Simulation summary

LaRhAl6 (No. 123) | DFT (r2SCAN) | mean Bader basin volume V_Bader of La 23.5 Å^3 | mean Bader basin volume V_Bader of Rh 35.3 Å^3 | mean Bader basin volume V_Bader of Al 15.4 Å^3